triclinic GeAs2O7 (P-1) by r2SCAN+rVV10 → magnetic moment 0.0 μB/atom
triclinic WO3 (P-1), at 600 K by r2SCAN → 50% thermal conductivity accumulation frequency at 100 nm grain size 88 cm⁻¹, 90% thermal conductivity accumulation frequency at 100 nm grain size 385 cm⁻¹
Ru(10-10)/WSe2 monolayer contact by r2SCAN+rVV10 with HSE06 band edges (remark: this method failed a lab check: a barrier's change between two contacts, against spectra) → Schottky barrier Φn 0.859 eV, Schottky barrier Φp 0.890 eV
tetragonal phosphorus pentachloride (P4/nmm) by HSE06 → calculated min. direct gap 3.84 eV
orthorhombic WCrN2 (Pmm2), +1.6% (001) biaxial strain by PBEsol → average DOS within approximately ±0.2 eV of the Fermi level 0.641 states/eV per atom, mean Fermi speed 3.366 10⁵ m/s, ΔE vs. the undeformed cell 11.90 meV atom⁻¹, average in-plane stress (tensile positive) 13.23 GPa
P63/mmc La(0001) on F-43m BAs(110) by r2SCAN+rVV10 (remark: this method failed a lab check: work of separation) → work of separation 2.34 J/m^2
orthorhombic Pt2B (Pnnm) by SG4 → calculated band gap 0.0 eV
tetragonal iron(II) sulfide by r2SCAN → maximum local moment m_max 2.95 Bohr magnetons, magnetisation μ0M 0.00 T, energy of the lowest non-ferromagnetic order relative to the ferromagnetic state -359 meV per magnetic atom [experimental value: FeS (hexagonal): ordered moment 4 μB (for Fe, neutron diffraction)]